Within HSE06 hybrid DFT, tetragonal Cu₂Sc₃Zn (space group P4/mmm) (-1% [110] uniaxial strain) is found to have a density of states within about 0.2 eV of the Fermi level of 0.497 states/eV per atom, an energy relative to the unstrained cell of 0.611 meV/atom and a uniaxial stress, positive in tension of -1.263 GPa.
A nearest-neighbor Y_{Ca}–Fᵢ pair in cubic calcium fluoride (CaF₂) (space group Fm3̄m) was studied in r2SCAN meta-GGA (remark: the host may rearrange around Y_Ca–F_i(-1); the host may rearrange around Y_Ca–F_i(-2)), where its transition level above valence band (-1/-2) equals 8.20 eV.
rhombohedral BCdNO (space group R3̄c) was studied in HSE06 hybrid DFT, where its calculated band gap equals 3.51 eV.
Within r2SCAN shifted to the HSE06 gap, BaBiGaO4 (space group P21/m) is found to have a refractive index at 589 nm (along b) of 1.96, a refractive index at 589 nm (at 32° from a) of 1.98 and a refractive index at 589 nm (at 57° from c) of 2.01.
Within r2SCAN+rVV10, PdSe2 (space group P21/c) is found to have an energy of formation of -0.31 eV per atom.
Within GW (G0W0@r2SCAN), tetragonal Na₂PSe₄Tl (space group I4̄2m) is found to have a calculated band gap of 3.31 eV.
orthorhombic Ir₃Mg₂Y₃Zn (space group Amm2) was studied in r2SCAN meta-GGA, where its interband ε2 (3 eV) equals 14 and its interband ε2 (5 eV) equals 7.3.
The (10-14) surface of TiCrC2 (space group R-3m) was studied in r2SCAN meta-GGA, where its surface energy equals 1.52 J/m².
Within r2SCAN+rVV10, C12H8CdI2N2 (space group C2/c) is found to have a gap slope with pressure of -43.6 meV/GPa, a calculated gap slope with log volume of 0.55 eV, a calculated least direct gap slope with log volume of 0.54 eV and a hydrostatic bulk modulus of 12.6 GPa.
Within DFT (PBEsol), Zr2N2Te (space group P63/mmc) (+2% biaxial strain in the (0001) plane) is found to have a volume of 16.7 Å³ per atom.
Within r2SCAN+rVV10 and r2SCAN, tetragonal ordered Mg₀.₅Cd₀.₅Te (space group P4̄m2) is found to have an elastic constant (C11) of 62.6 GPa, an elastic constant (C12) of 24.6 GPa, an elastic constant (C13) of 35.2 GPa, an elastic constant (C33) of 49.9 GPa, an elastic constant (C44) of 18.7 GPa and an elastic constant (C66) of 8.0 GPa.
RbTlCuAuI4 (space group C2) was studied in rev-vdW-DF2, where its volume equals 38.8 Å³ per atom.
the MgSe₀.₅Te₀.₅/ZnTe heterojunction, coherently strained to (001)-oriented ZnTe was studied in HSE06 + spin-orbit coupling, where its electron barrier from the first layer into the second equals 0.064 eV, its hole barrier from the first layer into the second equals -0.928 eV, its calculated first layer's gap equals 2.853 eV and its calculated second layer's gap equals 1.989 eV.
Within r2SCAN meta-GGA, orthorhombic In₅La₂Pt₄ (space group Fmmm) is found to have a nearest neighbours (Pt–In) of 2.69 Å and a nearest neighbours (La–Pt) of 3.28 Å.
Sr2IrO3 (space group Immm) was studied in r2SCAN meta-GGA, where its volume equals 15.1 Å³ per atom.
Within r2SCAN meta-GGA, orthorhombic Mg₃O₄Ta (space group Cmmm) (remark: doubtful: the cells may be in different spin or electronic states, so their differences needn't come from the stated change) is found to have a lattice constant c of 2.885 Å.
LaAm3N4 (space group Cmmm) was studied in r2SCAN meta-GGA, where its field gradient Vzz (La) equals 4.33 ×10²¹ V/m², its field gradient's asymmetry (La) equals 0.85, its quadrupole coupling size (La) equals 21.6 MHz and its highest NQR line (La) equals 4.26 MHz.
Within r2SCAN+rVV10 and r2SCAN, Zn2P2Se6 (space group C2/m) is found to have a strongest infrared line of 434 cm-1, a strongest infrared line's intensity of 572 km/mol, a total infrared intensity of 2178 km/mol and a highest polar longitudinal frequency of 452 cm-1.
Within DFT (PBEsol), hexagonal As₂CoZr₂ (space group P6₃/mmc) is found to have a density of states within about 0.2 eV of the Fermi level of 0.514 states/eV per atom, a shear modulus (Hill average) of 72.08 GPa, a Young's modulus (Hill average) of 186.6 GPa, an elastic constant C11 of 265.0 GPa, an elastic constant C12 of 130.1 GPa and an elastic constant C13 of 115.7 GPa.
Within r2SCAN meta-GGA, CaCoOS (space group P63mc) is found to have a bulk modulus of 78 GPa.
Within DFT (PBEsol), Hf4RhAu (space group P4/mmm) is found to have an elastic constant C33 of 192.7 GPa, an elastic constant C44 of 82.84 GPa, a Drude plasma energy (mean over directions) of 3.846 eV, a Drude plasma energy (in the basal plane) of 4.276 eV, a Drude plasma energy (along c) of 2.792 eV and a resistivity times mean free path, ρλ (mean over directions) of 15.56 10⁻¹⁶ Ω m².
hexagonal Au₆MgPd (space group P6̄m2) was studied in r2SCAN meta-GGA, where its resistivity times mean free path along worst axis equals 12.0 ×10⁻¹⁶ Ω m².
Within r2SCAN+rVV10, monoclinic Cu₂Hf₃Se₈Tl₂ (space group C2/m) is found to have a mean Bader charge (Tl) of 0.62 e, a mean Bader charge (Cu) of 0.31 e, a mean Bader charge (Hf) of 2.07 e and a mean Bader charge (Se) of -1.01 e.
Within r2SCAN+rVV10, tetragonal BiLa₂Te₃ (space group P4̄m2) is found to have a resistivity times mean free path of 29.6 10⁻¹⁶ Ω m², a resistivity times mean free path, along the best axis of 19.9 10⁻¹⁶ Ω m² and a spin polarisation of the current, negative for the minority spin of 0.00 %.